Simulation summary

Ba2HfGeO6 in P4/mmm
functional: MS2
unit cell volume: 132.6 Å³
number of formula units Z: 1

Rh7As5Se11 in R3
functional: DFT-r2SCAN
unit cell volume (hexagonal axes, Z = 3): 1284 Å³

In2GeP2 in Imm2
functional: DFT-r2SCAN
unit cell volume (20 atoms): 503.2 Å³

AgSbS in Pnma
functional: SevenNet-l3i5 (machine-learned potential)
unit cell volume: 325.6 Å³
number of atoms in the cell: 12
volume per atom: 27.13 Å³

cesium tetrachlorocuprate in I4/mmm
functional: SevenNet-l3i5 (machine-learned potential)
unit cell volume (Z = 2): 434.6 Å³

SnPtS4 in P2/m
functional: r2SCAN+D3(BJ)
unit cell volume: 124.9 Å³
number of formula units Z: 1

In3AlP2As2 in C2
functional: DFT-PBEsol
unit cell volume: 405.1 Å³
number of atoms in the cell: 16
volume per atom: 25.32 Å³

YClI2 in C2/m
functional: rVV10
unit cell volume: 632.7 Å³
number of atoms in the cell: 16
volume per atom: 39.54 Å³

Ta2NbCN2 in Pm
functional: PET-OMat-S (machine-learned potential)
unit cell volume (6 atoms): 71.02 Å³

hexagonal gallium(III) sulfide
functional: DFT-PBEsol
unit cell volume (30 atoms): 648.1 Å³

Pr2TiAlO6 in R-3
functional: SevenNet-0 (machine-learned potential)
unit cell volume (hexagonal axes): 350.5 Å³
number of atoms in the cell: 30

vanadium dioxide in Imma
functional: SevenNet-l3i5 (machine-learned potential)
unit cell volume: 200.7 Å³
number of atoms in the cell: 12

NaSrP in F-43m
functional: DFT-PBEsol
unit cell volume: 340.1 Å³
number of formula units Z: 4

Mg3Rh3CuGa2 in P-62m
functional: DFT-r2SCAN
unit cell volume (9 atoms): 130.7 Å³

Li2NiFe2O5 in Cmcm
functional: r2SCAN+U
unit cell volume: 352.0 Å³
number of atoms in the cell: 40

ordered Cd0.5Hg0.5Se in P4/mmm
functional: DFT-HSE06
unit cell volume (4 atoms): 93.16 Å³

RbSnSb in P3m1
functional: PBEsol+D3
unit cell volume: 109.8 Å³
number of atoms in the cell: 3
volume per atom: 36.61 Å³

Ti3Zn2Ga in P-3m1
functional: r2SCAN+SOC
unit cell volume (Z = 1): 91.98 Å³

HfZrW2V4Ge4 in I4mm
functional: HISS
unit cell volume: 363.3 Å³
number of formula units Z: 2

YHfF7 in P21
functional: DFT-r2SCAN
unit cell volume (Z = 2): 276.3 Å³
volume per atom: 15.35 Å³

Ru7Pt in P4/mmm
functional: OFR2
unit cell volume: 109.0 Å³
number of atoms in the cell: 8

BaSrZn2Sn2 in P-3m1
functional: PET-OMat-S (machine-learned potential)
unit cell volume: 182.6 Å³
number of atoms in the cell: 6

Na2HOBr in P21/m
functional: r2SCAN+D4
unit cell volume (Z = 2): 164.0 Å³
volume per atom: 16.40 Å³

Ag2Cu2TiTe4 in I-42m
functional: DFT-PBEsol
unit cell volume: 458.2 Å³
number of formula units Z: 2